DFT results

Q: What does r2SCAN with HSE06 band edges give for a N$_\text{S}$ center in sulvanite Cu$_3$NbS$_4$ in P$\bar{4}$3m (in the growth that favours it most)?
A: The E$_{form}$ at the VBM (q = 0) is 2.88 eV and the E$_{form}$ at the VBM (q = -1) is 3.94 eV.

Task: estimate the r²SCAN result for rhombohedral Na$_3$Li$_3$MgCl$_8$ in R$\bar{3}$m.
Answer: electron effective mass m* 0.44 mₑ